Simulation summary

When Po1 Ra1 (Fm-3m) is calculated with r²SCAN, the formation energy is -1.78 eV/atom. When Mg3 Rh4 Si1 (R-3m) is calculated with r²SCAN, the colour CIELAB (L*) is 78, the colour CIELAB (a*) is 1, the colour CIELAB (b*) is 4 and the colour CIELAB (C*) is 4. When Ag1 C1 La3 (C2/m) is calculated with r²SCAN, the field gradient Vzz (Ag) is -10.9 ×10²¹ V/m², the field gradient's asymmetry (Ag) is 0.03, the field gradient Vzz (C) is 0.11 ×10²¹ V/m² and the field gradient's asymmetry (C) is 0.87. We ran r²SCAN on Rh4 Si2 Zn1 (C2/m) and found that its volume is 13.8 Å³/atom.